First-principles data

We ran r²SCAN on Cu7GaAl4 (No. 2) and found that its N(E) within ~0.4 eV of E_F is 0.211 states/eV per atom.
When Cu2OCl2 (No. 70) is calculated with PBEsol, the N(E) within ~0.4 eV of E_F is 0.682 states/eV per atom.
When Pt7Ni (No. 225) (spin-polarized, FM) is calculated with LDA, the N(E) within ~0.4 eV of E_F is 1.496 states/eV per atom, the spin polarization ratio near the Fermi energy is -18.22 % and the largest local spin magnetic moment μ_spin is 0.832 μB.
We ran WC on Y2FeZnC (P4/mmm) and found that its N(E) within ~0.4 eV of E_F is 0.487 states/eV per atom.